Simulation summary

At the r2SCAN+U level, Ba₂FeInO₅ (Cmc2₁, No. 36) shows a Ba phonon band center of 105 cm^-1, a Fe phonon band center of 260 cm^-1, an In phonon band center of 157 cm^-1 and an O phonon band center of 359 cm^-1. At the r2SCAN meta-GGA level, Mn3Ni (P4/mmm) shows a partial DOS of Mn 3d states at EF per eV and Mn atom of 0.42 and a partial DOS of Ni 3d states at EF per eV and Ni atom of 0.82. At the r2SCAN meta-GGA level, HfZr6Ti2 (P6/mmm) (remark: metallic, and in good metals electrons carry most of the heat) shows a Pugh ratio (K/G) of 1.84, a vl of 4.99 km/s, a shear-wave speed cs of 2.80 km/s, a mean sound velocity vm of 3.12 km/s, a T_Debye of 334 K and a κph,min of 0.76 W/m-K. At the r2SCAN meta-GGA level, Mg₃PdZn₂ (P4/mmm, No. 123) shows an average volume per atom of 17 Å³/atom. At the r2SCAN + SOC level, holes in the valence band of Ga₂MgS₂Se₂ (R3̄m, No. 166) shows a maximum PF/τ at 300 K of 12 ×10¹⁰ W/(m K² s), a maximum PF/τ at 600 K of 26 ×10¹⁰ W/(m K² s) and a maximum PF/τ at 900 K of 40 ×10¹⁰ W/(m K² s). According to r2SCAN+rVV10, Ag₂Cs₂Te₄V (C222, No. 21) has a N(EF) including spin-orbit coupling of 0.23 per eV per atom. According to r2SCAN+rVV10, chalcopyrite zinc silicon arsenide has a magnetic moment per atom of 0.0 Bohr magnetons per atom. At the r2SCAN meta-GGA level, Sc5Sn3Si (P63/mcm) (remark: metallic, and in good metals electrons carry most of the heat) shows a Pugh ratio (K/G) of 1.39, a vl of 5.40 km/s, a shear-wave speed cs of 3.27 km/s, a mean sound velocity vm of 3.62 km/s, a T_Debye of 385 K and a κph,min of 0.85 W/m-K. According to GGA-PBEsol, ScFe6Sn6 (P6/mmm) has an electron-phonon resistivity at 300 K of 140 μΩ·cm. At the r2SCAN meta-GGA level, InIr₃La₆ (P2₁/m, No. 11) shows a density of states at the Fermi energy of 0.62 per eV per atom. According to r2SCAN+rVV10, zinc phosphorus trisulfide (R3̄, No. 148) has a Zn phonon band center of 104 cm^-1, a P phonon band center of 414 cm^-1 and a S phonon band center of 253 cm^-1. At the r2SCAN+rVV10 level, C4H6O6Zn (P21/c) shows a mean Zn Bader volume of 9.0 Å³, a mean H Bader volume of 3.0 Å³, a mean C Bader volume of 7.2 Å³ and a mean O Bader volume of 15.4 Å³.